{"formula": "ZrTiSi2Se2", "sg": "P4mm", "xc": "r2SCAN meta-GGA", "convex hull distance ΔE_hull [meV atom⁻¹]": 13, "cohesive energy [eV atom⁻¹]": 5.19, "density of states at the Fermi level [per eV per atom]": 0.13, "bare linear specific-heat coefficient γb [mJ/(mol K²)]": 1.80, "ρ [g/cm^3]": 5.40}
{"formula": "CoMnRuO6", "sg": "P42nm", "xc": "r2SCAN+U", "convex hull distance ΔE_hull [meV atom⁻¹]": 25, "density of states at the Fermi level [per eV per atom]": 0.13, "bare linear specific-heat coefficient γb [mJ/(mol K²)]": 2.79, "ρ [g/cm^3]": 6.06}
{"formula": "Ti9InGa2", "sg": "P4/mmm", "xc": "r2SCAN meta-GGA", "convex hull distance ΔE_hull [meV atom⁻¹]": 19, "cohesive energy [eV atom⁻¹]": 4.46, "density of states at the Fermi level [per eV per atom]": 0.84, "bare linear specific-heat coefficient γb [mJ/(mol K²)]": 23.6, "ρ [g/cm^3]": 5.63}
{"formula": "TlV3S5", "sg": "C2/m", "xc": "r2SCAN meta-GGA", "convex hull distance ΔE_hull [meV atom⁻¹]": 10, "cohesive energy [eV atom⁻¹]": 4.54, "density of states at the Fermi level [per eV per atom]": 0.16, "bare linear specific-heat coefficient γb [mJ/(mol K²)]": 3.33, "ρ [g/cm^3]": 4.98, "formation energy with SOC [eV atom⁻¹]": -1.096}